{"compound": "In3Ir2Y3", "space_group": "P-62m", "method": "PBEsol+SOC", "plasma energy (a) [eV]": 2.8, "plasma energy (c) [eV]": 4.4}
{"compound": "HfTa2", "space_group": "P6_3/mmc", "method": "r2SCAN", "plasma energy [eV]": 3.2, "root mean square Fermi speed [×10⁶ m/s]": 0.22, "states of both spins at Fermi level [per eV per atom]": 1.68, "electron phonon coupling lambda": 1.12, "transport electron phonon coupling": 1.17, "phonon energy below which half of the transport coupling lies [meV]": 10}